TiNi contact to H-terminated diamond (100) by r2SCAN → interfacial energy γ 2.40 J m-2
HfSi contact to Si (111), with interfacial Mg by r2SCAN → interfacial energy γ 1.00 J m-2